r2SCAN+U gives SrCa7Mn7TiO21 [No. 1] a N(EF) of 0.082 per eV per atom.